DFT results

## rhombohedral Ga1 O6 Rh1 Zn3 [R3m]
DFT-r2SCAN results
piezoelectric stress coefficient e33 maximized over crystal orientation: 0.29 C/m²
effective d33 along the optimum direction: 1.7 pC/N
largest shear piezoelectric strain coefficient: 3.2 pC/N
magnitude of the piezoelectric charge constant under hydrostatic pressure: 0.2 pC/N
maximum longitudinal piezoelectric voltage coefficient: 18.8 mV m/N
maximum k_t²: 0.3 %

## CuInAl4S8 [R3m]
DFT-r2SCAN results
piezoelectric stress coefficient e33 maximized over crystal orientation: 0.11 C/m²
effective d33 along the optimum direction: 0.7 pC/N
largest shear piezoelectric strain coefficient: 1.2 pC/N
magnitude of the piezoelectric charge constant under hydrostatic pressure: 0.5 pC/N
maximum longitudinal piezoelectric voltage coefficient: 6.7 mV m/N
maximum k_t²: 0.1 %